DFT results

At the r2SCAN level, RhIrAl2 (Fm-3m) shows a colour CIELAB (L*) of 73, a colour CIELAB (a*) of 2, a colour CIELAB (b*) of 4 and a colour CIELAB (C*) of 5.